[DFT (LDA)] Ba2AsTaO6 (P4/mmm): volume of the conventional unit cell (10 atoms) = 136.5 Å³
[DFT-PBEsol] YAg2In (Fm-3m): conventional cell volume = 325.6 Å³, number of formula units Z = 4, volume per atom = 20.35 Å³
[PET-OMat-S (machine-learned potential)] cesium zirconium iodide (Fm-3m): volume of the unit cell = 1738 Å³, number of formula units Z = 4, volume per atom = 48.29 Å³
[DFT-r2SCAN] infinite-layer LaNiO2: unit cell volume (Z = 1) = 52.52 Å³, volume per atom = 13.13 Å³
[PET-OMat-S (machine-learned potential)] TiNbTa2Si8 (C222): unit cell volume (Z = 4) = 701.4 Å³, volume per atom = 14.61 Å³
[DFT-r2SCAN] Pa (I4/mmm): volume of the conventional unit cell = 48.96 Å³, number of atoms in the cell = 2
[SevenNet-l3i5 (machine-learned potential)] MnCo3 (R-3m): unit cell volume (hexagonal axes, Z = 3) = 123.1 Å³
[PET-MAD-S 1.6 (machine-learned potential)] Ti3Pd4Sb4 (I-42m): volume of the unit cell = 468.5 Å³, number of formula units Z = 2
[r²SCAN+rVV10] Cs2RbCd2Br7 (I4/mmm): unit cell volume = 850.1 Å³, number of atoms in the cell = 24
[DFT-PBEsol] SbP3 (R3): conventional cell volume (hexagonal axes) = 259.2 Å³, number of formula units Z = 3
[DFT-PBEsol] InGaAl2Se6 (Cm): cell volume V = 471.1 Å³, number of formula units Z = 2
[DFT-r2SCAN] Y3CuSe2 (C2/m): cell volume V = 572.9 Å³, number of atoms in the cell = 24